Simulation summary

- Ga₂AsP(110)–Sn interface: r²SCAN interface energy E_int 0.60 J/m2
- Zr5Si3 on Si(110), with segregated W: r²SCAN interface energy E_int 0.72 J/m2
- RuGa on Ge(001): r²SCAN interface energy E_int 0.79 J/m2
- CdZnTe₂(110)–Bi interface: r²SCAN interface energy E_int 0.46 J/m2